compound; symmetry; method; linear-in-k spin-splitting parameter of the conduction band edge from r²SCAN [eV Å]; Rashba character of the spin texture around the conduction band minimum in r²SCAN [%]; r²SCAN single-axis weight of the spin polarisation at the bottom of the conduction band [%]; overall single-axis fraction of the CBM spin texture (r2SCAN) [%]; valley splitting energy at the top of the valence band with the r2SCAN meta-GGA [meV]
defect chalcopyrite ZnGa2Te4; I-4; r2SCAN with spin-orbit coupling; 0.66; 73; 78; 44; 0.000